crystal & space group & theory & result \\
\hline
C2 Hf1 Ti1 & Pmmn, #59 & SevenNet-l3i5 (machine-learned potential) & unit-cell volume 91.57 Å³; number of formula units Z 2 \\
Ac3 Ba1 Mn4 O12 & I4/mmm, #139 & r2SCAN meta-GGA & unit-cell volume (40 atoms) 492.4 Å³ \\
defect chalcopyrite zinc gallium sulfide & - & GGA-PBE & volume of the conventional unit cell 303.1 Å³; number of formula units Z 2 \\
ordered Hf$_{0.5}$Zr$_{0.5}$NbO$_{4}$ & C222, #21 & SevenNet-l3i5 (machine-learned potential) & cell volume (24 atoms) 339.1 Å³; volume per atom 14.13 Å³ \\